At the DFT-r2SCAN level, Mg2Ag6Ga3 (P-1, no. 2) shows a Mg-site Vzz of -0.76 ×10²¹ V/m², an EFG asymmetry (Mg) of 0.25, an absolute value of eQV_zz/h at the magnesium nucleus of 3.66 MHz and a highest-frequency Mg NQR line of 1.08 MHz.